First-principles data

cubic TiIr$_3$(111)/hexagonal BeO(0001)A interface by r2SCAN+rVV10 (remark: this method failed a lab check: work of separation) -> work of interfacial separation 2.32 J/m^2
orthorhombic RuB$_2$(001)/β-Ta$_2$N(11$\bar{2}$$\bar{1}$) interface by r2SCAN+rVV10 -> work of interfacial separation 4.73 J/m^2, d$_{min}$ (film–substrate) 2.18 Å, CPD -0.806 eV
cubic NiAl(110)/cubic GaSb(110) interface by r2SCAN+rVV10 (remark: this method failed a lab check: work of separation) -> work of interfacial separation 1.39 J/m^2
cubic CdS(110)/cubic PbS(110) interface, lattice match 2 by r2SCAN+rVV10 -> work of interfacial separation 0.883 J/m^2, d$_{min}$ (film–substrate) 2.57 Å, interface dipole potential step ΔV 0.691 eV
orthorhombic TiSi(210)/tetragonal SnO$_2$(100) interface by r2SCAN+rVV10 (remark: this method failed a lab check: work of separation) -> work of interfacial separation 2.40 J/m^2
α-Ta(100)/cubic MgS(100) interface by r2SCAN+rVV10 (remark: this method failed a lab check: work of separation) -> work of interfacial separation 1.44 J/m^2
InSe (0001) (P63/mmc)/Cs2PtCl6 (111) (Fm-3m) interface by r2SCAN+rVV10 -> work of interfacial separation 0.19 J/m^2, d$_{min}$ (film–substrate) 3.56 Å, interface dipole potential step ΔV 0.26 eV
fcc Ni(110)/α-GaF$_3$(10$\bar{1}$4) interface by r2SCAN+rVV10 (remark: this method failed a lab check: work of separation) -> work of interfacial separation 1.03 J/m^2
Al$_2$SiO$_5$(101)/CuAu(101) interface by r2SCAN+rVV10 (remark: this method failed a lab check: a work of adhesion's change between two substrates) -> work of separation (WoS) 0.640 J/m^2, adhesion energy W$_{ad}$ (capped at twice the metal's surface energy) 0.641 J/m^2, Young contact angle θ$_Y$ 123 °
Cmcm NaAlF4(010) on Fm-3m HfO2(110) by r2SCAN+rVV10 -> work of interfacial separation 1.47 J/m^2, d$_{min}$ (film–substrate) 2.18 Å, interface dipole potential step ΔV -1.03 eV
cubic PbSe(100)/tetragonal InGaSb$_2$(100) [zincblende (110)] interface by r2SCAN+rVV10 -> work of interfacial separation 0.514 J/m^2, d$_{min}$ (film–substrate) 2.78 Å
hexagonal Zn(0001)/fcc Cu(100) interface, lattice match 3 by r2SCAN+rVV10 -> work of interfacial separation 2.27 J/m^2, d$_{min}$ (film–substrate) 2.43 Å, CPD -0.363 eV
orthorhombic CoB(001)/tetragonal TaP(101) interface by r2SCAN+rVV10 -> work of interfacial separation 3.69 J/m^2, d$_{min}$ (film–substrate) 2.05 Å, CPD 0.48 eV
hexagonal SrCuAs(10$\bar{1}$0)/tetragonal GeO$_2$(100) interface by r2SCAN+rVV10 -> work of interfacial separation 0.59 J/m^2, d$_{min}$ (film–substrate) 1.97 Å, interface dipole potential step ΔV -1.63 eV
Na(110) on WSi2(101) (molybdenum disilicide structure) by r2SCAN+rVV10 -> work of separation (WoS) 1.67 J/m^2, adhesion energy W$_{ad}$ (capped at twice the metal's surface energy) 0.53 J/m^2, Young contact angle θ$_Y$ 0 °, interface spacing 2.03 Å
orthorhombic PtO$_2$(110)/cubic PbSe(100) interface by r2SCAN+rVV10 -> work of interfacial separation 1.43 J/m^2, d$_{min}$ (film–substrate) 2.32 Å, interface dipole potential step ΔV 2.50 eV
P6/mmm YB2(11-20) on Fd-3m MgAl2O4(110) by r2SCAN+rVV10 (remark: this method failed a lab check: work of separation) -> work of interfacial separation 2.05 J/m^2
orthorhombic CuSe$_2$(101)/tetragonal InGaSb$_2$(001) [zincblende (100)] interface by r2SCAN+rVV10 (remark: this method failed a lab check: work of separation) -> work of interfacial separation 0.73 J/m^2
F-43m BP(110) on Fm-3m ZrO2(111) by r2SCAN+rVV10 -> work of interfacial separation 1.58 J/m^2, d$_{min}$ (film–substrate) 1.44 Å, interface dipole potential step ΔV 1.48 eV
anosovite-type Ta$_3$N$_5$(001)/rhombohedral GeTe(11$\bar{2}$0) interface by r2SCAN+rVV10 -> work of interfacial separation 0.919 J/m^2, d$_{min}$ (film–substrate) 1.99 Å, interface dipole potential step ΔV -1.07 eV
cubic Ca(100)/monoclinic Y$_2$SiO$_5$(11$\bar{1}$) interface by r2SCAN+rVV10 (remark: this method failed a lab check: work of separation) -> work of interfacial separation 1.13 J/m^2
YPO$_4$(100)/Sn(100) interface by r2SCAN+rVV10 (remark: this method failed a lab check: a work of adhesion's change between two substrates) -> work of separation (WoS) 0.500 J/m^2, adhesion energy W$_{ad}$ (capped at twice the metal's surface energy) 0.502 J/m^2, Young contact angle θ$_Y$ 98.9 °
hexagonal MoSe$_2$(0001)/cubic MgAl$_2$O$_4$(111) interface by r2SCAN+rVV10 -> work of interfacial separation 0.774 J/m^2, d$_{min}$ (film–substrate) 2.43 Å, interface dipole potential step ΔV 0.607 eV
Fm-3m NaBr(110) on F-43m CdS(110), fit 2 by r2SCAN+rVV10 -> work of interfacial separation 0.688 J/m^2, d$_{min}$ (film–substrate) 2.77 Å, interface dipole potential step ΔV -0.812 eV
cubic AlAs(110)/orthorhombic Ca$_3$SiO(100) interface by r2SCAN+rVV10 -> work of interfacial separation 1.11 J/m^2, d$_{min}$ (film–substrate) 2.28 Å, interface dipole potential step ΔV 2.60 eV
tetragonal TiAlN$_2$(001) [rock salt (100)]/rhombohedral Sb$_2$Te$_3$(0001) interface by r2SCAN+rVV10 (remark: this method failed a lab check: work of separation) -> work of interfacial separation 0.94 J/m^2
F-43m NdPdBi(110) on I-42d CuInSe2(110) by r2SCAN+rVV10 -> work of interfacial separation 1.10 J/m^2, d$_{min}$ (film–substrate) 2.58 Å, interface dipole potential step ΔV -0.933 eV
orthorhombic Ag$_3$Sn(100)/hexagonal Ru(10$\bar{1}$1) interface by r2SCAN+rVV10 -> work of interfacial separation 3.16 J/m^2, d$_{min}$ (film–substrate) 2.62 Å, CPD -0.506 eV
orthorhombic SrGd$_2$O$_4$(001)/orthorhombic Sr$_3$GeO(100) interface by r2SCAN+rVV10 -> work of interfacial separation 0.755 J/m^2, d$_{min}$ (film–substrate) 2.36 Å, interface dipole potential step ΔV -0.296 eV
Ir(001) on VN(001) (rock salt structure) by r2SCAN+rVV10 -> work of separation (WoS) 3.23 J/m^2, adhesion energy W$_{ad}$ (capped at twice the metal's surface energy) 3.23 J/m^2, Young contact angle θ$_Y$ 95.3 °, interface spacing 1.88 Å
C54-type TiSi$_2$(010)/Cu$_3$Au(111) interface by r2SCAN+rVV10 -> work of separation (WoS) 2.85 J/m^2, adhesion energy W$_{ad}$ (capped at twice the metal's surface energy) 2.85 J/m^2, Young contact angle θ$_Y$ 41 °, interface spacing 1.51 Å
perovskite NdGaO$_3$(100)/cubic Xe(110) interface by r2SCAN+rVV10 -> work of interfacial separation 0.19 J/m^2, d$_{min}$ (film–substrate) 3.43 Å, interface dipole potential step ΔV 0.45 eV